- CsCaP (No. 129): PBEsol+SOC hole effective mass (harmonic mean over directions) 1.090 m₀
- Ag3InP2O8 (No. 12), under biaxial strain of +3% in the (001) plane: mBJ hole effective mass (harmonic mean over directions) 3.675 m₀
- Li4RaSb2 (No. 166): PBEsol hole effective mass (harmonic mean over directions) 0.321 m₀, G_Hill 23.00 GPa, Hill Young's modulus EH 54.99 GPa, stiffness matrix element C11 68.93 GPa, stiffness matrix element C12 12.72 GPa
- HfZr2S3Se3 (Cm): TASK hole effective mass (harmonic mean over directions) 0.409 m₀
- Mg2SnGeN4 (Pmn21): r²SCAN (remark: doubtful) hole effective mass (harmonic mean over directions) 0.746 m₀
- Cd2Mg5O7 (No. 160): PBEsol hole effective mass (harmonic mean over directions) 0.904 m₀
- MgBiS2I (No. 12): LDA hole effective mass (harmonic mean over directions) 0.629 m₀
- Ag2SnFCl5 (No. 107): PBEsol (remark: doubtful) hole effective mass (harmonic mean over directions) 0.531 m₀
- K2HOCl (No. 11): PBEsol+D3(BJ) (remark: doubtful) hole effective mass (harmonic mean over directions) 3.128 m₀
- Pb2InO3F (No. 129): r²SCAN hole effective mass (harmonic mean over directions) 0.806 m₀
- CaMgTi2O6 (No. 146): PBEsol (remark: doubtful) hole effective mass (harmonic mean over directions) 1.965 m₀
- TlHCl2 (P21/m): rVV10 hole effective mass (harmonic mean over directions) 0.919 m₀, G_Hill 4.68 GPa, Hill Young's modulus EH 12.51 GPa, Poisson's ratio νH in the Hill approximation 0.337